Simulation summary

When monoclinic Y3ZrTi2N6 (C2/m) is calculated with DFT-r2SCAN, the mean nearest-neighbour (NN) distance of titanium for a coordination number of 6 is 2.208 Å and the mean nearest-neighbour (NN) distance of zirconium for a coordination number of 6 is 2.255 Å.